Simulation summary

With rev-vdW-DF2, we obtain for NaSr3F6 (R-3m) a unit cell volume (hexagonal axes) of 568.5 Å³ and a number of formula units Z of 3.
With PET-MAD-S 1.6+D3(BJ) (machine-learned potential), we obtain for Bi2Sb2STe5 (C2/m) a conventional cell volume of 650.9 Å³, a number of atoms in the cell of 20 and a volume per atom of 32.54 Å³.